Computed values

crystal & symmetry & case & functional & distance from hafnium to the furthest atom in its first coordination sphere [Å] & average strain perpendicular to the loading direction [%] \\
\hline
HfCoGe & Pnma & +1% uniaxial strain along [010] & DFT-r2SCAN & 3.474 & -0.330 \\